Within r²SCAN, rhombohedral ordered In0.2Sc0.2Al0.6N (space group R3m) is found to have a lowest optical phonon frequency at Γ (imaginary shown as negative) of 71.28 cm^-1, an average ε∞ of 5.247 and a direction-averaged n(0) of 2.291.

Within r²SCAN+rVV10, orthorhombic Cs2VSe3 (space group Cmcm) is found to have a size of the V NMR quadrupolar coupling CQ of 10.3 MHz and a highest ν_NQR(V) of 2.20 MHz.

A neutral Be vacancy in KBe4As3 (space group P4/mmm) (32-atom cell) was studied in r²SCAN (remark: doubtful), where its theoretical largest gap near EF equals 0.650 eV.

orthorhombic Mg3Rh3Ga2 (space group Immm) was studied in r²SCAN, where its volume equals 15.0 Å^3/atom.

Within r²SCAN, tetragonal RuRh3Zn2 (space group P4/mmm) is found to have a first-neighbor distance r(Rh–Zn) of 2.59 Å and a first-neighbor distance r(Ru–Rh) of 2.66 Å.

tetragonal Zr3S (space group P42/n) was studied in r²SCAN, where its minimum directional plasma frequency equals 1.56 eV, its intraband plasma frequency maximised over crystal directions equals 1.61 eV, its intraband plasma frequency for a-axis polarisation equals 1.56 eV, its plasma energy along the b direction equals 1.56 eV, its ωp (E ∥ c) equals 1.61 eV and its root mean square Fermi velocity equals 1.74 10⁵ m/s.

Within r²SCAN with HSE06 band edges, C on P's site in Ag3Sn2Si3P6 (space group I-43m) (in the growth that favours it most) is found to have an E_f(q = 0, EF = E_VBM) of 1.69 eV and an E_f(q = -1, EF = E_VBM) of 1.72 eV.

Within r²SCAN with HSE06 band edges, the crystalline Ti3TaN4/amorphous HfO2 interface, interfacial oxygen 4.5 nm⁻² (remark: a learned potential made the glass; doubtful) is found to have a φBp of 3.182 eV.

monoclinic Mo3Te5 (space group Cm) was studied in r²SCAN+rVV10, where its volume equals 25.8 Å^3/atom.

tetragonal TaPt2 (space group I4/mmm) was studied in HISS+SOC, where its lowest optical phonon frequency at Γ (imaginary shown as negative) equals 120.7 cm^-1.

Within PET-MAD-S 1.6+D3(BJ) (machine-learned potential), monoclinic K2S2O5 (space group P21/m) is found to have a lowest optical phonon frequency at Γ (imaginary shown as negative) of 58.18 cm^-1.

tetragonal KPdPS4 (space group P42/mnm) was studied in r²SCAN+rVV10, where its mean K Bader volume equals 22.1 Å^3, its mean Pd Bader volume equals 22.6 Å^3, its mean P Bader volume equals 10.5 Å^3 and its mean S Bader volume equals 32.0 Å^3.